At the DFT-r2SCAN level, Ag3VO4 (silver orthovanadate) (space group I-42d, No. 122) shows a volume of the conventional unit cell of 449.3 Å³ and a number of formula units Z of 4.
At the MACE-MPA-0 (machine-learned potential) level, Al2NbRu3 (space group P4/mmm, No. 123) shows a volume of the conventional unit cell of 87.25 Å³ and a number of formula units Z of 1.
At the DFT-r2SCAN level, Pb2SSe (space group C2/m, No. 12) shows a volume of the conventional unit cell of 448.7 Å³, a number of formula units Z of 4 and a volume per atom of 28.04 Å³.
According to optB88-vdW, SnGe3O8 (space group P2) has a volume of the conventional unit cell of 123.5 Å³ and a number of formula units Z of 1.
At the r²SCAN+SOC level, Pd3Se2 (space group R32, No. 155) shows a volume of the conventional unit cell (hexagonal axes) of 283.5 Å³ and a number of formula units Z of 3.
At the DFT-r2SCAN level, Ag2SiO3 (silver metasilicate) (space group P21/c, No. 14) shows a volume of the conventional unit cell of 336.7 Å³, a number of formula units Z of 4 and a volume per atom of 14.03 Å³.
According to DFT-r2SCAN, Sc2RuNi (space group Fm-3m, No. 225) has a volume of the conventional unit cell (16 atoms) of 255.7 Å³ and a volume per atom of 15.98 Å³.
According to DFT (LDA), Bi2TeSe2 (space group C2/m) has a volume of the conventional unit cell (Z = 4) of 586.8 Å³.
At the DFT-PBEsol level, Mg5Ni (space group P4/mmm) shows a volume of the conventional unit cell (Z = 1) of 115.9 Å³.
At the r²SCAN+rVV10 level, Mg3AgSb3 (space group Cm, No. 8) shows a volume of the conventional unit cell (154 atoms) of 3852 Å³.
At the PET-OMat-S+D3(BJ) (machine-learned potential) level, LiCN (lithium cyanide) (space group Pnma, No. 62) shows a volume of the conventional unit cell of 186.1 Å³ and a number of atoms in the cell of 12.
At the rVV10 level, Cu2MgSiS4 (space group Pmn21, No. 31) shows a volume of the conventional unit cell (Z = 2) of 308.0 Å³.